First-principles data

Zr₄InAl [#12] was studied in r2SCAN, where its electric field gradient Vzz at In equals 13.6 ×10²¹ V/m², its η of the EFG at In equals 0.31, its abs(CQ) for In equals 254 MHz, its highest In NQR frequency equals 42.1 MHz, its electric field gradient Vzz at Al equals 2.18 ×10²¹ V/m² and its η of the EFG at Al equals 0.82.